Calculated properties

Mg2HgTe3 (Imm2, No. 44)
functional: r2SCAN
E_f: -0.76 eV/atom